Simulation summary

compound, symmetry, method, result
Ni2PdGe, P4/mmm, HSE06, unit cell volume 49.15 Å³; number of atoms in the cell 4
Rb2KAlF6, P-3m1, HSE06, unit cell volume 213.3 Å³; number of formula units Z 1